Simulation summary

When scheelite-type barium molybdate(VI) [#88] (+1.5% (001) biaxial strain) is calculated with DFT-HSE06, the computed min. direct gap is 5.682 eV, the elastic strain energy is 2.001 meV/atom and the average in-plane stress (tensile positive) is 1.408 GPa. Experimentally, unstrained BaMoO4 (scheelite, I41/a) has an optical gap of 4.5 eV (powder, ball-milled 5 h at 500 rpm, crystallite size 24 nm, UV-Vis absorption).

We ran DFT-r2SCAN on Ca2NiAl3 [#194] and found that its absolute value of the nuclear quadrupole coupling constant of nickel is 7.66 MHz, its highest-frequency Ni NQR line is 3.83 MHz, its Vzz(Al) is -1.38 ×10²¹ V/m², its electric field gradient asymmetry η at the aluminum nucleus is 0.16, its absolute value of the nuclear quadrupole coupling constant of aluminum is 4.88 MHz and its highest-frequency Al NQR line is 1.46 MHz.

We ran r2SCAN+rVV10 with HSE06 band edges on Sb on Te's site in CdInSbTe [R3m] (in the growth that favours it most) and found that its formation energy (EF = Eg/2) is 0.25 eV.

We ran DFT-r2SCAN on Na4Sc3SbSe8 [#166] and found that its heat of formation is -1.56 eV per atom.